CoCu2Sn (No. 99) | DFT (PBEsol) | conventional cell volume: 53.76 Å³ | number of atoms in the cell: 4
Ti6CN3 (No. 11) | DFT (r2SCAN) | cell volume V (20 atoms): 222.8 Å³
Pd3AsSe (No. 12) | DFT (r2SCAN) | cell volume (Z = 4): 358.2 Å³ | volume per atom: 17.91 Å³
Li2HgSnSSe3 (Cm) | optB88-vdW | unit-cell volume (Z = 2): 418.6 Å³
HfTi3O8 (No. 71) | MACE-MPA-0 (machine-learned potential) | unit cell volume: 268.4 Å³ | number of formula units Z: 2
Si | DFT (r2SCAN) | unit cell volume: 161.0 Å³ | number of atoms in the cell: 8
Fe2CoNiB4 (No. 8) | PET-OMat-S (machine-learned potential) | cell volume: 126.3 Å³ | number of formula units Z: 2 | volume per atom: 7.895 Å³
TiAgAl (No. 107) | MACE-MPA-0 (machine-learned potential) | unit cell volume (Z = 2): 98.61 Å³
low quartz (SiO2) | DFT (r2SCAN) | unit cell volume (Z = 3): 113.6 Å³ | volume per atom: 12.62 Å³
Mn2CoSi (No. 139) | DFT-LDA | unit cell volume: 166.5 Å³ | number of formula units Z: 4
WMo2O6 (P-31m) | hybrid DFT (HSE06) | unit-cell volume: 97.47 Å³ | number of formula units Z: 1
SrSnSSe (No. 123) | hybrid DFT (HSE06) | unit cell volume: 110.7 Å³ | number of atoms in the cell: 4 | volume per atom: 27.69 Å³
Cu5In (No. 123) | DFT (r2SCAN) | unit-cell volume: 78.78 Å³ | number of formula units Z: 1 | volume per atom: 13.13 Å³
LiInO2 (No. 62) | r²SCAN+rVV10 | conventional cell volume (16 atoms): 174.7 Å³
cubic Laves phase TiCr2 | DFT-LDA | unit cell volume (Z = 8): 301.6 Å³ | volume per atom: 12.57 Å³
ZrNi2Si2 (No. 69) | AM05 | cell volume V: 267.3 Å³ | number of formula units Z: 4